Computed values

Task: estimate the PBEsol result for NaLi2BrI2 (I4/mmm) (3 GPa).
Answer: softest optical mode frequency at q = 0 (negative if unstable) 45.33 cm^-1, mean high-frequency relative permittivity 4.077, long-wavelength refractive index n∞ averaged over polarisation directions 2.019 and optical anisotropy Δn (ne − no) -0.028

Q: What does HSE06 give for C16H14N4O2 (P-1)?
A: The calculated electronic band gap is 2.14 eV.

Q: What does PET-OMAD-S (machine-learned potential) give for CrB-type VB (ε_[010] = -2.4%, uniaxial)?
A: The strain-induced change in total energy is 9.151 meV/atom and the uniaxial stress (+ tensile, − compressive) is -14.26 GPa.

Q: What does PBEsol give for ZrV5 (Cmmm)?
A: The average volume per atom is 14.4 A^3/atom.

Q: What does PET-OMat-S (machine-learned potential) give for hcp Fe (applied [0001]–[1-100] shear of +1.5%)?
A: The softest optical mode frequency at q = 0 (negative if unstable) is 250.6 cm^-1.

Q: What does r²SCAN give for YSc3Pd8Sn4 (R-3m)?
A: The yttrium electric field gradient (Vzz) is -2.88 ×10²¹ V/m² and the Y-site field-gradient asymmetry parameter is 0.00.

Task: estimate the HSE06 result for F on O's site in delafossite YCuO2 (R-3m) (remark: further charges may be stable).
Answer: (0/+1) donor level above the valence band 2.73 eV, (0/+1) donor level below the conduction band 1.19 eV, (−1/0) acceptor level above the valence band 2.84 eV and (−1/0) acceptor level below the conduction band 1.07 eV

Q: What does r²SCAN give for Ni2PtAu (P4/nmm)?
A: The spectral reflectance R(λ) at 450 nm is 60 %, the spectral reflectance R(λ) at 550 nm is 65 %, the spectral reflectance R(λ) at 633 nm is 69 % and the spectral reflectance R(λ) at 650 nm is 70 %.